Simulation summary

DFT-r2SCAN run on Ge4Ni4Sc3 (Immm, #71) finished: unit cell volume = 328.2 Å³, number of atoms in the cell = 22, volume per atom = 14.92 Å³
DFT-r2SCAN run on PtTaV2 (P42/mmc, #131) finished: unit cell volume = 121.8 Å³, number of formula units Z = 2
DFT-PBEsol run on BiO6Sr2Ta (Amm2, #38) finished: unit cell volume (Z = 2) = 459.3 Å³
DFT-PBE run on alpha-PdSn2 finished: unit cell volume (48 atoms) = 1080 Å³
DFT-r2SCAN run on BeCoIrSi (F-43m, #216) finished: unit cell volume (Z = 4) = 172.8 Å³
PET-MAD-S 1.6 (machine-learned potential) run on niobium gallium carbide (R-3m, #166) finished: unit cell volume (hexagonal axes) = 174.4 Å³, number of atoms in the cell = 12
DFT-HSE06 run on Al4BNP4 (R3m, #160) finished: unit cell volume (hexagonal axes, Z = 3) = 494.3 Å³, volume per atom = 16.48 Å³
r²SCAN+rVV10 run on As16S17 (P2, #3) finished: unit cell volume (33 atoms) = 859.6 Å³